crystal	space group	method	result
stishovite (SiO2)	-	non-SCC DFTB (tight binding)	unit cell volume 44.88 Å³; number of atoms in the cell 6
TiMo3As8	Pm	r2SCAN	unit cell volume 202.2 Å³; number of formula units Z 1